Q: What does r²SCAN give for the 99Ru Mössbauer spectrum of SnRu₅Nb₂B₂ (space group P4/mbm)?
A: The mean isomer shift against Ru metal is -0.27 mm/s.

Q: What does r²SCAN give for the 99Ru Mössbauer spectrum of Ru₆V₃Nb (space group P2₁/m)?
A: The mean isomer shift against Ru metal is 0.05 mm/s.

Q: What does r²SCAN give for the 99Ru Mössbauer spectrum of Ta3Ru4 (space group Pnma)?
A: The mean isomer shift against Ru metal is -0.07 mm/s.

Q: What does r²SCAN give for the 99Ru Mössbauer spectrum of Ta3Ru4Zn (space group Pmmm)?
A: The mean isomer shift against Ru metal is -0.15 mm/s.

Q: What does r²SCAN give for the 99Ru Mössbauer spectrum of RuVP (space group P2₁/m)?
A: The mean isomer shift against Ru metal is -0.27 mm/s.

Q: What does r²SCAN give for the 99Ru Mössbauer spectrum of Ru₅V₄Ti (space group P4/mmm)?
A: The mean isomer shift against Ru metal is 0.06 mm/s.

Task: estimate the r²SCAN result for the 99Ru Mössbauer spectrum of AlRu₄Sc₅ (space group P4/mmm).
Answer: mean isomer shift against Ru metal -0.11 mm/s

Task: estimate the r²SCAN result for the 99Ru Mössbauer spectrum of Ru₃Zr₂Hf (space group P4/mmm).
Answer: mean isomer shift against Ru metal -0.06 mm/s